Simulation summary

ScAlO₃ [No. 148] was studied in DFT (r2SCAN), where its cell volume (hexagonal axes, 30 atoms) equals 300.9 Å³.

Cs₃Sb [No. 194] was studied in DFT (r2SCAN), where its cell volume equals 417.4 Å³ and its number of atoms in the cell equals 8.

InBGe [P63/mmc] was studied in r²SCAN+SOC, where its volume of the unit cell (Z = 2) equals 112.2 Å³.

CaMn₂GeN₄ [No. 1] was studied in DFT (r2SCAN), where its conventional cell volume equals 906.4 Å³ and its number of formula units Z equals 10.

Within DFT (r2SCAN), CaCu₄Ga₂ [No. 139] is found to have a unit-cell volume of 207.2 Å³ and a number of formula units Z of 2.

NbMo [No. 74] was studied in hybrid DFT (HSE06), where its unit cell volume (8 atoms) equals 131.1 Å³ and its volume per atom equals 16.39 Å³.

Within DFT (r2SCAN), Fe₅Sn [No. 164] is found to have a volume of the unit cell (Z = 1) of 78.78 Å³.

Within DFT (r2SCAN), Zr₂PdH₂ [No. 139] is found to have a unit cell volume (10 atoms) of 129.2 Å³.

ScB₄N₅ [No. 82] was studied in DFT (r2SCAN), where its volume of the conventional unit cell (Z = 2) equals 143.7 Å³.

Within DFT (PBEsol), Cd₆S₅Se [No. 156] is found to have a cell volume V of 305.0 Å³ and a number of formula units Z of 1.

Within hybrid DFT (HSE06), CsScS₂O₈ [No. 164] is found to have a unit cell volume of 208.4 Å³ and a number of atoms in the cell of 12.

KInBr₃ [No. 146] was studied in r²SCAN+D3(BJ), where its volume of the unit cell (hexagonal axes) equals 1065 Å³ and its number of atoms in the cell equals 30.